Mo5Si3(100) [I4/mcm]/Sc3InN(100) [Pm-3m] stack | r2SCAN+rVV10 | work of separation per unit area 3.29 J/m² | shortest interatomic distance across the interface 2.16 angstrom | contact potential difference Φ(Mo5Si3) − Φ(Sc3InN) 0.96 eV
Ca(100) [Fm-3m]/YIr2(111) [Fd-3m] stack, coincidence cell 3 | r2SCAN+rVV10 | work of separation per unit area 2.70 J/m² | shortest interatomic distance across the interface 2.71 angstrom | contact potential difference Φ(Ca) − Φ(YIr2) -0.698 eV
Fm-3m ScB12(100) on Fm-3m ZrN(100) | r2SCAN+rVV10 | work of separation per unit area 2.79 J/m² | shortest interatomic distance across the interface 1.59 angstrom | contact potential difference Φ(ScB12) − Φ(ZrN) 2.80 eV
Pd(001)/lithium niobate-type LiNbO3(11−20) interface | r2SCAN+rVV10 (remark: this method failed a lab check: a work of adhesion's change between two substrates) | interface separation energy 1.09 J/m² | adhesion energy Wad (capped at twice the metal's surface energy) 1.09 J/m² | contact angle θ 119 deg
Pm-3m PrCd(100) on I4/mmm Cs2HgO2(001) | r2SCAN+rVV10 (remark: this method failed a lab check: work of separation) | work of separation per unit area 1.75 J/m²
Pbcm TlF(100) on Pnma CsPbBr3(010) | r2SCAN+rVV10 | work of separation per unit area 0.287 J/m² | shortest interatomic distance across the interface 3.28 angstrom | interfacial dipole energy -0.352 eV
In(110) [I4/mmm]/VP(10-10) [P6_3/mmc] stack, coincidence cell 2 | r2SCAN+rVV10 | work of separation per unit area 1.31 J/m² | shortest interatomic distance across the interface 2.59 angstrom | contact potential difference Φ(In) − Φ(VP) -0.734 eV
Pb(111)/scheelite-type BaWO4(001) interface | r2SCAN+rVV10 (remark: this method failed a lab check: a work of adhesion's change between two substrates) | interface separation energy 0.340 J/m² | adhesion energy Wad (capped at twice the metal's surface energy) 0.338 J/m² | contact angle θ 106 deg
PtTe(0001) [R-3m]/SrCaGe(100) [Pnma] stack | r2SCAN+rVV10 (remark: this method failed a lab check: work of separation) | work of separation per unit area 0.93 J/m²
R-3m KLaS2(0001) on R-3m KNdS2(0001), fit 3 | r2SCAN+rVV10 | work of separation per unit area 1.28 J/m² | shortest interatomic distance across the interface 3.21 angstrom | interfacial dipole energy -0.0353 eV
Na(110)/N-terminated antiperovskite-type Ti3AlN(111) interface | r2SCAN+rVV10 | interface separation energy 1.27 J/m² | adhesion energy Wad (capped at twice the metal's surface energy) 0.526 J/m² | contact angle θ 0 deg | interfacial spacing d 1.86 angstrom
Pd2Si(11-21) [P-62m]/Pd(111) [Fm-3m] stack | r2SCAN+rVV10 | work of separation per unit area 3.87 J/m² | shortest interatomic distance across the interface 2.30 angstrom | contact potential difference Φ(Pd2Si) − Φ(Pd) -0.245 eV
P42/mnm CrO2(100) on P21/c ZrO2(110) | r2SCAN+rVV10 (remark: this method failed a lab check: work of separation) | work of separation per unit area 1.02 J/m²
Pbam Ti9Se2(010) on I4/mcm Ta5Si3(110) | r2SCAN+rVV10 | work of separation per unit area 3.24 J/m² | shortest interatomic distance across the interface 2.55 angstrom | contact potential difference Φ(Ti9Se2) − Φ(Ta5Si3) -0.22 eV
Ir(001)/In2O3(0001) (corundum type) interface | r2SCAN+rVV10 (remark: this method failed a lab check: a work of adhesion's change between two substrates) | interface separation energy 1.70 J/m² | adhesion energy Wad (capped at twice the metal's surface energy) 1.70 J/m² | contact angle θ 121 deg
Ag2SiS3(001) [P2_1/c]/RuTe2(100) [Pa-3] stack | r2SCAN+rVV10 | work of separation per unit area 0.75 J/m² | shortest interatomic distance across the interface 2.82 angstrom | interfacial dipole energy 0.18 eV
Ag3Sn(001) [Pmmn]/Mo3B2(100) [P4/mbm] stack | r2SCAN+rVV10 | work of separation per unit area 2.72 J/m² | shortest interatomic distance across the interface 2.27 angstrom | contact potential difference Φ(Ag3Sn) − Φ(Mo3B2) -0.120 eV
In(101)/B-type pentoxide-type Ta2O5(110) interface | r2SCAN+rVV10 (remark: this method failed a lab check: a work of adhesion's change between two substrates) | interface separation energy 0.70 J/m² | adhesion energy Wad (capped at twice the metal's surface energy) 0.70 J/m² | contact angle θ 69 deg
Ti3AlN(100) [Pm-3m]/As2Se3(010) [P2_1/c] stack | r2SCAN+rVV10 (remark: this method failed a lab check: work of separation) | work of separation per unit area 2.53 J/m²
InGaSb2(100) [P-4m2] [zincblende (110)]/PbTe(100) [Fm-3m] stack | r2SCAN+rVV10 | work of separation per unit area 0.372 J/m² | shortest interatomic distance across the interface 2.85 angstrom | interfacial dipole energy 0.498 eV
FeNi(101) [P4/mmm]/TiC(100) [Fm-3m] stack | r2SCAN+rVV10 | work of separation per unit area 3.39 J/m² | shortest interatomic distance across the interface 2.10 angstrom | contact potential difference Φ(FeNi) − Φ(TiC) 0.273 eV
MoN(10-10) [P6_3mc]/VFeSb(100) [F-43m] stack | r2SCAN+rVV10 (remark: this method failed a lab check: work of separation) | work of separation per unit area 2.70 J/m²
BaO2(110) [I4/mmm]/TiO2(110) [P4_2/mnm] stack | r2SCAN+rVV10 | work of separation per unit area 0.51 J/m² | shortest interatomic distance across the interface 2.75 angstrom | interfacial dipole energy -1.79 eV
W2B(001) [I4/mcm]/PbSb2O6(10-12) [P-31m] stack | r2SCAN+rVV10 (remark: this method failed a lab check: work of separation) | work of separation per unit area 2.98 J/m²